Calculated properties

1. trigonal francium lithium sulfide FrLi$_3$S$_2$ (P$\bar{3}$m1): r2SCAN lowest Γ-point phonon frequency excluding acoustic modes (imaginary reported as negative) -36.77 1/cm, relative permittivity ε$_r$ (electronic contribution, averaged over directions) 2.776, n$_∞$ (orientational average) 1.666, optical birefringence (extraordinary minus ordinary) -0.047
2. hexagonal MoNiGa intermetallic (P$\bar{6}$2m): PBEsol lowest Γ-point phonon frequency excluding acoustic modes (imaginary reported as negative) 75.76 1/cm
3. LaInSe2 (Pmn21): HSE06 lowest Γ-point phonon frequency excluding acoustic modes (imaginary reported as negative) 39.69 1/cm
4. alpha-SnSe (Pnma), +4.5% shear strain between [010] and [100]: r2SCAN+rVV10 lowest Γ-point phonon frequency excluding acoustic modes (imaginary reported as negative) 31.47 1/cm
5. trigonal Zn$_4$Se$_3$Te (P3m1): Stillinger-Weber (force field) lowest Γ-point phonon frequency excluding acoustic modes (imaginary reported as negative) 48.73 1/cm
6. monoclinic vanadium copper oxide V$_4$Cu$_5$O$_{12}$ (C2/c): MACE-MPA-0 (machine-learned potential) lowest Γ-point phonon frequency excluding acoustic modes (imaginary reported as negative) 67.21 1/cm
7. CaMg2Se3 (P-3m1): MACE-MPA-0+D3(BJ) (machine-learned potential) lowest Γ-point phonon frequency excluding acoustic modes (imaginary reported as negative) 83.65 1/cm
8. rhombohedral Al$_3$GaP$_2$Sb$_2$ (R3m), under +2.4% shear between [11$\bar{2}$0] and [1$\bar{1}$00]: PBEsol lowest Γ-point phonon frequency excluding acoustic modes (imaginary reported as negative) 40.30 1/cm